{"formula": "ordered YSc3Al0.5In0.5N5", "sg": "Pm", "xc": "DFT (LDA)", "unit cell volume (20 atoms) [Å³]": 227.3, "volume per atom [Å³]": 11.37}
{"formula": "Ti2MoGeSi5", "sg": "Cm", "xc": "PET-OMat-S (machine-learned potential)", "unit cell volume (Z = 2) [Å³]": 258.6}
{"formula": "LaY3AgAu", "sg": "I4/mmm", "xc": "hybrid DFT (HSE06)", "unit cell volume (24 atoms) [Å³]": 669.9}
{"formula": "CoAl4", "sg": "I4/mmm", "xc": "EAM (force field)", "unit cell volume (10 atoms) [Å³]": 154.7}
{"formula": "RbSc3Te5", "sg": "C2/m", "xc": "r²SCAN+rVV10", "unit cell volume (Z = 4) [Å³]": 1160}
{"formula": "ordered Si2.5Ge0.5C2", "sg": "P3m1", "xc": "DFT (LDA)", "unit cell volume [Å³]": 120.6, "number of atoms in the cell": 10, "volume per atom [Å³]": 12.06}
{"formula": "KHS", "sg": "Cmcm", "xc": "DFT (PBEsol)", "unit cell volume [Å³]": 259.3, "number of formula units Z": 4}
{"formula": "BaIr2Se4", "sg": "P21/m", "xc": "DFT (r2SCAN)", "unit cell volume [Å³]": 359.0, "number of formula units Z": 2}
{"formula": "Cr2Mo2N5", "sg": "I4/mmm", "xc": "DFT (r2SCAN)", "unit cell volume (Z = 2) [Å³]": 180.7}
{"formula": "GdCu2O4", "sg": "I41/a", "xc": "MACE-MPA-0 (machine-learned potential)", "unit cell volume [Å³]": 321.3, "number of atoms in the cell": 28, "volume per atom [Å³]": 11.47}
{"formula": "Sc2GeTe4", "sg": "C2/m", "xc": "DFT (r2SCAN)", "unit cell volume [Å³]": 419.2, "number of atoms in the cell": 14}
{"formula": "cubic BP", "xc": "PET-OMAD-S (machine-learned potential)", "unit cell volume (8 atoms) [Å³]": 92.28}